{"formula": "RhB", "sg": "P63/mmc", "xc": "r2SCAN+rVV10", "maximum plasma frequency [eV]": 5.32, "maximum-to-median ratio of the three principal plasma frequencies": 1.1}
{"formula": "KLaRhH6", "sg": "#47", "xc": "r2SCAN+rVV10", "maximum plasma frequency [eV]": 5.06, "maximum-to-median ratio of the three principal plasma frequencies": 4.2}
{"formula": "alpha-V3S", "xc": "r2SCAN+rVV10", "maximum plasma frequency [eV]": 2.36, "maximum-to-median ratio of the three principal plasma frequencies": 1.4}
{"formula": "Na3NiGe3", "sg": "#63", "xc": "r2SCAN+rVV10", "maximum plasma frequency [eV]": 4.58, "maximum-to-median ratio of the three principal plasma frequencies": 4.7}
{"formula": "ZrNiAl", "sg": "#189", "xc": "r2SCAN+rVV10", "maximum plasma frequency [eV]": 4.68, "maximum-to-median ratio of the three principal plasma frequencies": 4.2}
{"formula": "NiP", "sg": "Pbca", "xc": "r2SCAN+rVV10", "maximum plasma frequency [eV]": 2.88, "maximum-to-median ratio of the three principal plasma frequencies": 1.2}